First-principles data

tetragonal Pt1 Si1 Zn1 (#129) / r2SCAN / unit cell volume 98.81 Å³ / number of formula units Z 2
PbCdSnTe2Se (Cm) / PET-OMat-S (machine-learned potential) / conventional cell volume (24 atoms) 749.0 Å³ / volume per atom 31.21 Å³
trigonal Cu1 Lu1 Te2 (#156) / r2SCAN+rVV10 / unit cell volume 107.4 Å³ / number of formula units Z 1
orthorhombic As1 Na1 O9 W2 (#19) / r2SCAN / cell volume (Z = 4) 709.3 Å³
cubic Hf1 Ir1 Mg1 Rh1 (#216) / r2SCAN / unit cell volume (Z = 4) 254.7 Å³
tetragonal Mg1 Pt2 Sc3 (#123) / r2SCAN / cell volume 115.4 Å³ / number of atoms in the cell 6
TiO2 (anatase) / r2SCAN / volume of the unit cell 137.5 Å³ / number of atoms in the cell 12
orthorhombic S3 Sc4 Se1 (#65) / r2SCAN+rVV10 / conventional cell volume (16 atoms) 290.9 Å³
Np4As3P (Im-3m) / r2SCAN / conventional cell volume 359.3 Å³ / number of formula units Z 2
monoclinic Bi5 Ge4 Hf1 (#6) / r2SCAN+rVV10 / unit cell volume (80 atoms) 2222 Å³
SrBeSi (P63/mmc) / r2SCAN / unit cell volume (Z = 2) 129.8 Å³
NaCuO (I4/mmm) / PBE+D3(BJ) / cell volume (Z = 8) 356.6 Å³
C14 ScMn2 / r2SCAN+rVV10 / volume of the conventional unit cell 197.5 Å³ / number of atoms in the cell 12
BaLa3Cr3TiO12 (Pmmm) / r2SCAN+U / unit cell volume 238.6 Å³ / number of formula units Z 1 / volume per atom 11.93 Å³
Magnéli phase Ti6O11 (#2) / r2SCAN+U / unit cell volume (34 atoms) 362.4 Å³
trigonal Se2 V1 (#164) / r2SCAN+D3(BJ) (remark: doubtful) / unit-cell volume (Z = 1) 60.94 Å³
monoclinic Cu1 In1 S1 Se1 (#9) / LDA / volume of the conventional unit cell (16 atoms) 353.8 Å³
orthorhombic C2 Ge5 Sn3 (#44) / PBEsol / cell volume V 419.5 Å³ / number of formula units Z 2 / volume per atom 20.98 Å³
Cu3AgI4 (P-43m) / PBEsol / unit cell volume (8 atoms) 223.5 Å³
WTeO6 (R-3) / PBEsol / cell volume V (hexagonal axes) 295.0 Å³ / number of atoms in the cell 24 / volume per atom 12.29 Å³
orthorhombic Cu1 Fe1 Pt1 (#44) / PBEsol / cell volume (6 atoms) 76.62 Å³
rock-salt HfC (Fm-3m) / revTPSS / unit cell volume 98.68 Å³ / number of atoms in the cell 8
MgCdZn2O4 (Cm) / MACE-MPA-0 (machine-learned potential) / unit cell volume 214.3 Å³ / number of atoms in the cell 16
tetragonal Ca2 Cd1 S4 Sn1 (#123) / LDA / conventional cell volume (Z = 1) 173.0 Å³